Calculated properties

Crystal  Symmetry  System  Theory  Remark  Result
ThNiPb  F-43m  (110) face, 7.0 Å film  TM  -  calculated bandgap 0.00 eV
Cs2CuCl4  Pnma  -  r2SCAN+rVV10  -  specific heat at constant volume at 298 K 0.356 kJ/(kg K)
Ga3Al5As8  Cm  +2.25% uniaxial strain along [001], other dimensions held  HSE06@PBE  -  calculated bandgap 1.61 eV
spinel NiCo2S4  -  neutral S-site vacancy (VS), 28-atom cell, from the pure elements  DFT (r2SCAN)  -  ΔEf 2.72 eV
YCu2AlSi  I4mm  -  DFT (r2SCAN)  -  Fermi-level DOS projected onto Y 4d orbitals (per eV per Y atom) 0.55; Fermi-level DOS projected onto Cu 3d orbitals (per eV per Cu atom) 0.089; Fermi-level DOS projected onto Al 3p orbitals (per eV per Al atom) 0.35; Fermi-level DOS projected onto Si 3p orbitals (per eV per Si atom) 0.20
Ba2In2O5  C2/m  -  DFT (r2SCAN)  -  incompressibility 81 GPa
BaSn3  P63/mmc  -  DFT (r2SCAN)  -  λ 0.77; relative contribution of the three lowest phonon branches to λ 37 %; superconducting Tc 2.6 K; anisotropic Tc 2.8 K; superconducting transition temperature from the McMillan formula 2.8 K; Allen–Dynes Tc 3.0 K
Gd3(BO3)S3  P-1  -  DFT (r2SCAN)  -  shear modulus G 48.0 GPa; E 124 GPa; Poisson's coefficient ν 0.29; crystallographic density Dx 6.14 g cm⁻³; bulk modulus (K) 97.4 GPa; universal anisotropy index A^U 0.16
Ca2Ag2F7  C2/m  -  DFT (r2SCAN)  -  nearest-neighbour bond length d(Ag–F) 2.06 Å; nearest-neighbour bond length d(Ca–F) 2.22 Å
Li2ZrN2  P-3m1  -  DFT (r2SCAN)  -  vibrational free energy at 50 K 77 meV/atom; vibrational free energy at 100 K 77 meV/atom; vibrational free energy at 200 K 71 meV/atom; vibrational free energy at 298 K 60 meV/atom; vibrational free energy at 600 K -9 meV/atom; vibrational free energy at 1000 K -154 meV/atom
Ru2Si  Pnma  at 300 K  DFT (r2SCAN)  -  wavenumber below which vibrational modes carry 50% of the heat current 79 1/cm; wavenumber below which vibrational modes carry 90% of the heat current 180 1/cm
CaLa2N  P-3m1  -  r2SCAN+rVV10  -  E_form -0.77 eV per atom
Cu4CrTe3Se  Cm  -  SOGGA11  doubtful: it includes the strain energy of another functional's geometry  E_form -0.13 eV per atom
CaAlSiH  P3m1  -  DFT (r2SCAN)  -  u_rms of H along c at 298 K 0.139 Å; √⟨u_⊥c²⟩ of H at 298 K 0.164 Å
Ga4GeAs2Se  I-42m  -  evGW0@r2SCAN  -  calculated bandgap 1.44 eV
LiInP2Se6  C2  -  r2SCAN+rVV10  -  n(In 5s) per atom summed over filled states 1.0; indium 5s band centre (filled states only, valence band top at zero) -5.82 eV; n(In 5p) per atom summed over filled states 1.7; n(P 3p) per atom summed over filled states 3.0; n(Se 4p) per atom summed over filled states 4.4; selenium 4p band centre (filled states only, valence band top at zero) -2.36 eV
P3121 Se(10-10) on F-43m SiC(110)  -  -  r2SCAN+rVV10 with HSE06 band edges  -  ΔEv (Se relative to SiC) 0.70 eV; ΔEc (Se relative to SiC) 0.05 eV
MgGaNO  Pca21  (100) face, 8.4 Å film  HISS  -  calculated bandgap 3.52 eV
rock-salt PbSe  Fm-3m  -3.6% uniaxial strain along [111]  PET-OMAD-S (machine-learned potential)  -  lowest optical-branch frequency at the BZ center (negative for an imaginary mode) 47.88 1/cm
CsLiTiS3  Cmcm  -  DFT (r2SCAN)  -  formation energy relative to the convex hull 17 meV/atom; E_coh 4.22 eV per atom; crystallographic density Dx 3.26 g cm⁻³
Fm-3m TiN(100) on Cmcm YBO3(100)  -  -  r2SCAN+rVV10  -  d_min (film–substrate) 2.12 Å; dipole potential step across the interface 0.0957 eV
BiAs2S4  P1  -  r2SCAN+rVV10  without LO-TO splitting  highest Γ-point phonon frequency 390 1/cm
Sb4Se3  R-3m  -  r2SCAN + SOC  The undoped crystal's own electrons and holes change the coefficient by 10 μV/K or more up to 10²⁰ per cm³ at 300 K, up to 10²⁰ at 600 K and up to 10²⁰ at 900 K, and the second set's often at heavier doping and lower temperature too. Those values, of which some even have their sign reversed, hang on the overlap, and on giving electrons and holes the same relaxation time. r2SCAN can close a real gap. HSE06 gives these bands no gap  undoped electrical conductivity over relaxation time at room temperature 21 ×10¹⁸ per Ω m s; undoped electrical conductivity over relaxation time at 600 K 20 ×10¹⁸ per Ω m s; undoped electrical conductivity over relaxation time at 900 K 21 ×10¹⁸ per Ω m s
MgBr2(0001)/Ca2SiO4(100) heterojunction  -  -  r2SCAN+rVV10 with HSE06 band edges  -  ΔEv (MgBr2 relative to Ca2SiO4) -2.25 eV; ΔEc (MgBr2 relative to Ca2SiO4) -2.72 eV